Simulation summary

When monoclinic Ca$_2$SOCl$_2$ (C2, No. 5) is calculated with HSE06+D3, the unit cell volume (Z = 2) is 276.8 Å³.

We ran HSE06 on orthorhombic AISe (Pna2$_1$, No. 33) and found that its unit cell volume is 452.9 Å³ and its number of formula units Z is 4.

We ran PET-OMAD-S (machine-learned potential) on monoclinic SnCdHgSe$_2$S$_2$ (C2, No. 5) and found that its unit cell volume (Z = 2) is 380.3 Å³ and its volume per atom is 27.16 Å³.

When Cs2AuYI6 (P4/mmm) is calculated with r2SCAN, the unit cell volume (Z = 1) is 458.6 Å³.

When cubic Ag$_3$V (Pm$\bar{3}$m, No. 221) is calculated with r2SCAN, the unit cell volume (4 atoms) is 69.28 Å³.

When tetragonal Pt$_2$Fe$_3$ (P4/mmm, No. 123) is calculated with PBE, the unit cell volume is 135.8 Å³ and the number of formula units Z is 2.

We ran r2SCAN+rVV10 on SnTe5 (P-3m1) and found that its unit cell volume is 194.6 Å³ and its number of formula units Z is 1.

When rhombohedral ScBiSe$_2$ (R$\bar{3}$m, No. 166) is calculated with r2SCAN+rVV10, the unit cell volume (hexagonal axes, 12 atoms) is 326.4 Å³.

We ran r2SCAN on monoclinic Tl$_4$O$_4$C (P2$_1$/m, No. 11) and found that its unit cell volume is 1455 Å³, its number of formula units Z is 8 and its volume per atom is 20.21 Å³.

We ran PBEsol on monoclinic NiPt$_2$Pd$_3$Si$_3$ (Pm, No. 6) and found that its unit cell volume is 122.0 Å³, its number of formula units Z is 1 and its volume per atom is 13.55 Å³.

When hexagonal Pr$_2$Cu$_2$GeSn (P$\bar{6}$m2, No. 187) is calculated with PBEsol, the unit cell volume is 128.6 Å³ and the number of formula units Z is 1.

We ran PBEsol on rhombohedral MnFeO$_3$ (R$\bar{3}$, No. 148) and found that its unit cell volume (hexagonal axes) is 280.9 Å³ and its number of atoms in the cell is 30.

When orthorhombic AlZr$_3$P (Cmcm, No. 63) is calculated with r2SCAN, the unit cell volume (20 atoms) is 412.7 Å³ and the volume per atom is 20.64 Å³.

We ran r2SCAN+SOC on monoclinic SnCuPt$_4$ (C2/m, No. 12) and found that its unit cell volume is 186.7 Å³ and its number of atoms in the cell is 12.

When tetragonal ZnKRbO$_2$ (I4mm, No. 107) is calculated with r2SCAN, the unit cell volume (10 atoms) is 216.0 Å³.

We ran PET-MAD-S 1.6 (machine-learned potential) on fcc iridium and found that its unit cell volume is 57.18 Å³ and its number of atoms in the cell is 4.

When monoclinic La$_4$Ge$_2$SeS (P2/m, No. 10) is calculated with r2SCAN+rVV10, the unit cell volume is 231.8 Å³ and the number of atoms in the cell is 8.

We ran HSE06+D3 on monoclinic CuAsF$_5$ (C2/c, No. 15) (remark: not the ground state) and found that its unit cell volume (Z = 4) is 392.5 Å³.

We ran r2SCAN on cubic perovskite caesium calcium fluoride (Pm$\bar{3}$m, No. 221) and found that its unit cell volume (Z = 1) is 92.70 Å³ and its volume per atom is 18.54 Å³.

We ran PBEsol on hexagonal manganese monotelluride (P6$_3$/mmc, No. 194) and found that its unit cell volume (4 atoms) is 84.55 Å³.

We ran r2SCAN+rVV10 on Fr5PaO5 (C2/m) and found that its unit cell volume (Z = 2) is 579.7 Å³.

We ran HSE06 on rhombohedral TiAl$_2$MnO$_6$ (R3, No. 146) (remark: not the ground state) and found that its unit cell volume (hexagonal axes) is 284.3 Å³ and its number of formula units Z is 3.

When orthorhombic TlAgSe (Pnma, No. 62) is calculated with PET-OMAD-S (machine-learned potential), the unit cell volume is 280.8 Å³, the number of atoms in the cell is 12 and the volume per atom is 23.40 Å³.

When wurtzite indium monophosphide (P6$_3$mc, No. 186) is calculated with PET-OMAD-S (machine-learned potential), the unit cell volume (Z = 2) is 101.7 Å³.